Simulation summary

| crystal | symmetry | case | functional | result |
|---|---|---|---|---|
| monoclinic O6 Pb1 Ti2 | C2/m | Pb-site Al | DD-RSH-CAM | (3+/1-) defect level above the top of the valence band 2.00 eV; (3+/1-) defect level below the bottom of the conduction band 0.84 eV |
| monoclinic La4 Pt1 Sn1 | P2$_{1}$/m | - | r2SCAN | La-5d N(E$_{F}$) per eV per La atom 0.96; La-4f N(E$_{F}$) per eV per La atom 0.099; Pt-5d N(E$_{F}$) per eV per Pt atom 0.12; Sn-5s N(E$_{F}$) per eV per Sn atom 0.034; Sn-5p N(E$_{F}$) per eV per Sn atom 0.30 |